| Compound | Space group | System | Functional | Remark | Result |
|---|---|---|---|---|---|
| HfZn2Sb | I-4m2 | - | DFT-PBEsol | - | softest optical mode frequency at q = 0 (negative if unstable) 83.76 cm^-1; ab-plane electron-phonon resistivity at 300 K 18.46 uOhm cm; c-axis electron-phonon resistivity at 300 K 29.48 uOhm cm; λ 0.338; electronic mean free path at T = 300 K 8.351 nm |
| Ca3In2As4 | Pnnm | arsenic self-interstitial, defect formation energy minimized over growth conditions | r2SCAN+rVV10 with HSE06 band edges | further charges may be stable | defect formation energy with EF halfway between the VBM and CBM 1.92 eV |
| WN (tungsten mononitride) | Cm | - | DFT-PBEsol | - | electron-phonon resistivity at 300 K 24 uOhm cm |
| Ga2TeSeS | Cc | - | r2SCAN+rVV10 | - | absolute value of the nuclear quadrupole coupling constant of sulfur 18.0 MHz; highest nuclear quadrupole resonance frequency of sulfur 9.04 MHz |
| V3PtN | Pm-3m | - | DFT-PBEsol | - | Voigt-Reuss-Hill Poisson ratio ν_VRH 0.282; aggregate compressional wave velocity VP 6.696 km/s; polycrystalline transverse sound velocity 3.687 km/s; ΘD (elastic) 538.1 K |
| PdSeO3 (palladium selenite) | P2_1/m | mobile electrons | HSE06 with spin–orbit coupling | - | maximum S²σ/τ at 300 K for abs(S) ≥ 100 μV/K 8.6 ×10¹⁰ W/(m K² s) |
| La2Pd2Sn | P4/mbm | - | DFT (r2SCAN) | - | bulk resistivity times mean free path along the axis where the product is largest 22.8 ×10⁻¹⁶ Ω m² |
| Sc5CCl8 | C2/m | - | DFT (r2SCAN) | - | reflection dip wavelength λ_dip 730 nm; minimum reflectance of the dip 19 % |
| CeCr2VO6 | R3 | - | hybrid DFT (HSE06) | - | largest magnitude of the magnetisation integrated over one Cr-centred atomic sphere 2.42 μB; largest magnitude of the magnetisation integrated over one V-centred atomic sphere 1.58 μB; largest magnitude of the magnetisation integrated over one Ce-centred atomic sphere 0.93 μB |
| Nb3Cr3C | Fd-3m | at 300 K | DFT (r2SCAN) | - | cubic anharmonicity of the forces at classical thermal amplitudes as a percentage of the harmonic term 11; 4ph percentage of the scattering rate of heat-carrying modes 4; percentage contribution of tunneling to thermal conductivity 2 |
| roquesite (copper indium sulfide) | - | substitutional magnesium on the copper site | r2SCAN with HSE06 band edges | - | ε(0/+1) − Ev 1.18 eV; Ec − ε(0/+1) 0.01 eV |
| ordered Ga0.5In0.5As0.5Sb0.5 | P3m1 | +1.5% (11-20) biaxial strain | BEEF-vdW | without LO-TO splitting | highest Γ-point phonon frequency 226 cm^-1 |